Calculations on Na₂ZnGeO₄ [Pc] with TASK yield a calculated band gap of 4.8 eV.
With r2SCAN, we obtain for SrTi₂O₅ [C2] a largest Pockels coefficient of 16.8 pm/V, a largest n3r of 185 pm/V and a largest n3r over the permittivity along the field of 6.19 pm/V.